First-principles data

Task: estimate the PBE+D3(BJ) result for ordered W0.5Mo0.5S2 (space group C2/m, #12).
Answer: unit cell volume (24 atoms) 416.1 Å³

Task: estimate the r2SCAN result for HfTe (space group P-6m2, #187).
Answer: unit cell volume (2 atoms) 47.04 Å³

Q: What does PBE0 give for Na3WO4Cl (space group P4/nmm)?
A: The unit cell volume is 302.9 Å³ and the number of formula units Z is 2.

Q: What does PET-OMAD-S (machine-learned potential) give for ScTaO4 (space group Cmmm, #65)?
A: The unit cell volume (Z = 2) is 141.4 Å³.

Task: estimate the r2SCAN+rVV10 result for Tl2BaPaCl8 (space group Pmmm, #47).
Answer: unit cell volume (Z = 1) 365.2 Å³ and volume per atom 30.43 Å³

Task: estimate the PBEsol result for HfCo4As2 (space group P42/mnm, #136).
Answer: unit cell volume (Z = 2) 176.4 Å³

Task: estimate the PBEsol result for AlSb (space group Cm, #8).
Answer: unit cell volume 291.4 Å³ and number of formula units Z 6

Task: estimate the PET-OMat-S (machine-learned potential) result for ScPd2 (space group Fddd, #70).
Answer: unit cell volume (Z = 8) 406.6 Å³